| Formula | Symmetry | Functional | Remark | Result |
|---|---|---|---|---|
| O4 Sc1 V1 | P2/c | r2SCAN+rVV10 | - | magnetic moment 0.00 μB/formula unit |
| Cd2 S1 Se1 | P-4m2 | HSE06+D3 | - | net magnetic moment 0.00 μB per formula unit |
| MnBr2 | P-3m1 | r2SCAN meta-GGA | - | total magnetic moment per formula unit 5.00 μB |
| LiInO2 | P4/nmm | r2SCAN meta-GGA | - | total magnetic moment 0.00 μB per formula unit |
| Co1 F2 | P4_2/mnm | HSE06 hybrid DFT | other calculations of this phase find no net moment | magnetic moment 3.0 μB per formula unit |
| Ba1 O6 Os1 Rh1 Sr1 | R3 | OFR2 | another spin order may be lower | total magnetic moment 2.88 μB/formula unit |
| Eu1 Ge2 Ni3 | P6/mmm | PBE+U | another spin order may be lower | total spin moment 7.35 μB per formula unit |
| orthorhombic perovskite NaMnF3 | - | SCAN | in its own antiferromagnetic order | net magnetic moment 0.00 μB/formula unit |
| Ba1 H1 In1 Si1 | P3m1 | r2SCAN+rVV10 | - | magnetic moment 0.00 μB/formula unit |
| Co1 Mn3 Ni2 | Pmmm | r2SCAN meta-GGA | not the ground state | net magnetic moment 13.45 μB per formula unit |
| Ti8C4N | R-3m | r2SCAN meta-GGA | - | magnetic moment per formula unit 0.00 μB |
| Co3 Mo1 Ni3 | P4mm | r2SCAN meta-GGA | the magnetic order is undecided | total spin moment 5.54 μB per formula unit |